With r2SCAN, we obtain for the zinc gold oxide Zn$_{2}$Au$_{2}$O$_{3}$ in No. 14 a unit-cell volume (56 atoms) of 748.7 Å³ and a volume per atom of 13.37 Å³.